formula & space group & case & functional & remark & result \\
\hline
LaCuMgFeO6 & Pc & - & r2SCAN+U & - & modulus of rigidity 55.0 GPa; Young's modulus (Y) 144 GPa; Poisson ratio 0.31; density ρ 5.69 g cm⁻³; incompressibility K 111 GPa; A^U 1.2 \\
melt-quenched amorphous AsSeS (atomic ratio As:Se:S = 13:58:29) & - & - & r2SCAN+rVV10 & a learned potential made the glass & density ρ 3.61 g cm⁻³ \\
YAgAl4Ge2 & R-3m & Cu substitutional on Ag, 1-in-4 replacement & r²SCAN & - & DOS near E_F (about ±0.4 eV) 0.201 states/eV per atom \\
orthorhombic strontium hydride & - & - & r2SCAN+rVV10 & - & magnetic moment 0.00 μ_B/atom \\
C12H10Cl2N2Zn & P-1 & - & r2SCAN+rVV10 & - & ΔE(VB1–VB2) 0.06 eV \\
In2Ga2S5Se & C2 & (100) surface, 9.3 Å film & r2SCAN+SOC & doubtful: it includes the strain energy of another functional's geometry & surface formation energy 0.06 J m-2 \\
Ba2Sr3InAl5 & P-6m2 & - & r²SCAN & - & real relative permittivity (n² − k²) at 633 nm 0.57; imaginary dielectric function ε_2(633 nm) 17 \\
Zr2NiGe2 & C2/m & - & r²SCAN & - & 400–700 nm absorption cross section per volume of a sphere in water in the small-particle limit 13 μm²/μm³; 700–1350 nm absorption cross section per volume of a sphere in water in the small-particle limit 5.0 μm²/μm³ \\
huntite-type dysprosium aluminium borate & - & calculated at 300 K & r²SCAN & - & 50% thermal conductivity accumulation frequency 107 cm⁻¹; 90% thermal conductivity accumulation frequency 293 cm⁻¹ \\
BaScSi & P4/nmm & - & PBEsol & - & intrinsic resistivity at 300 K 74.8 uOhm cm \\
GdCo2In & Pmma & - & r²SCAN & - & d_NN(Co–Co) 2.44 angstrom; shortest Gd–Co bond length 2.73 angstrom; shortest Co–In bond length 2.81 angstrom \\
LiTiPd6 & P4/mmm & - & r²SCAN & - & density ρ 9.86 g cm⁻³; E_compound − E_competing phases 10 meV/atom; cohesive energy E_c 4.33 eV/atom; DOS(E_F) 1.00 per eV per atom \\
Nb5Ga2Sb & I4/mcm & - & r²SCAN & - & mean Bader atomic volume of niobium 16.8 Å^3; mean Bader atomic volume of gallium 16.7 Å^3; mean Bader atomic volume of antimony 23.9 Å^3 \\
ordered SnSSe0.5Te0.5 & P3m1 & uniaxial strain ∥ [1-100]: -1% & rVV10 & without LO-TO splitting & ω_max(Γ) 285 cm⁻¹ \\
CdGaAlTe4 & I-4 & - & r2SCAN+rVV10 & - & shortest Al–Te bond length 2.63 angstrom; shortest Ga–Te bond length 2.63 angstrom; shortest Cd–Te bond length 2.83 angstrom \\
CaY2Ag2Au & I4mm & - & optB88-vdW & - & atomic volume 23.5 A^3/atom \\